Computed values

Task: estimate the r²SCAN result for PbBrCl (P4/nmm, #129).
Answer: unit cell volume 169.0 Å³ and number of atoms in the cell 6

Task: estimate the GFN1-xTB (tight binding) result for C5Si3 (P3m1, #156).
Answer: unit cell volume (Z = 1) 79.44 Å³

Q: What does r²SCAN give for Al2S3 (Pnma)?
A: The unit cell volume (Z = 4) is 413.6 Å³.

Q: What does rev-vdW-DF2 give for ZrPbO3 (P4mm, #99)?
A: The unit cell volume is 73.32 Å³ and the number of formula units Z is 1.

Q: What does HSE06 give for Cd3TeS2 (Fdd2, #43)?
A: The unit cell volume is 2728 Å³ and the number of formula units Z is 16.

Task: estimate the r2SCAN+rVV10 result for AgBe2AlTe4 (I-4).
Answer: unit cell volume 415.8 Å³ and number of formula units Z 2

Task: estimate the r²SCAN result for VMgO3 (Cmcm, #63).
Answer: unit cell volume (20 atoms) 277.2 Å³

Q: What does PET-OMAD-S (machine-learned potential) give for AlIn2NAs2 (Cm, #8)?
A: The unit cell volume (12 atoms) is 256.2 Å³.

Q: What does PET-OMat-S (machine-learned potential) give for FeV (Imma, #74)?
A: The unit cell volume is 95.29 Å³, the number of formula units Z is 4 and the volume per atom is 11.91 Å³.

Q: What does r²SCAN give for FeCuTi4Si4 (Cm)?
A: The unit cell volume is 280.7 Å³ and the number of atoms in the cell is 20.

Q: What does r2SCAN+rVV10 give for Ta10As3Se2 (Cmme, #67)?
A: The unit cell volume is 1084 Å³ and the number of formula units Z is 4.

Q: What does optB88-vdW give for GaTi2N (R-3m, #166)?
A: The unit cell volume (hexagonal axes) is 156.9 Å³ and the number of formula units Z is 3.

Q: What does PBEsol give for Ti2SrBaO6 (P4/mmm, #123)?
A: The unit cell volume is 121.8 Å³ and the number of atoms in the cell is 10.

Task: estimate the SevenNet-0 (machine-learned potential) result for MnCo4Pd (P2/m).
Answer: unit cell volume 70.40 Å³, number of formula units Z 1 and volume per atom 11.73 Å³

Task: estimate the PET-MAD-S 1.6 (machine-learned potential) result for MoTa5 (P2/m, #10).
Answer: unit cell volume (6 atoms) 106.1 Å³

Q: What does PBEsol give for AlGaNiPd (P4mm, #99)?
A: The unit cell volume (4 atoms) is 51.91 Å³.

Q: What does OFR2 give for Ir3Zn4 (R-3m)?
A: The unit cell volume (hexagonal axes) is 308.7 Å³, the number of formula units Z is 3 and the volume per atom is 14.70 Å³.

Q: What does rigid-ion Morse (force field) give for BaCaTi2O6 (Cmcm) (remark: doubtful)?
A: The unit cell volume (40 atoms) is 484.6 Å³.

Q: What does LDA give for ZnPo (P63mc, #186)?
A: The unit cell volume is 120.7 Å³, the number of formula units Z is 2 and the volume per atom is 30.17 Å³.

Q: What does PET-OMat-S (machine-learned potential) give for NaKC2 (Pmmn, #59)?
A: The unit cell volume (8 atoms) is 163.9 Å³ and the volume per atom is 20.49 Å³.

Q: What does r²SCAN give for Ti2HfSiC4 (P3m1, #156)?
A: The unit cell volume (8 atoms) is 104.2 Å³.

Task: estimate the HSE06 result for BeK2Rb2As2 (R-3m, #166).
Answer: unit cell volume (hexagonal axes, Z = 3) 775.0 Å³

Q: What does r2SCAN+rVV10 give for K2Te3 (Pnma, #62)?
A: The unit cell volume (Z = 4) is 736.0 Å³.

Task: estimate the r2SCAN+rVV10 result for BiBa2Sb (Amm2, #38).
Answer: unit cell volume (16 atoms) 649.0 Å³ and volume per atom 40.56 Å³